First-principles data

r2SCAN predicts that Mg3SbBi [P3m1] has a unit cell volume of 135.1 Å³, a number of atoms in the cell of 5 and a volume per atom of 27.02 Å³.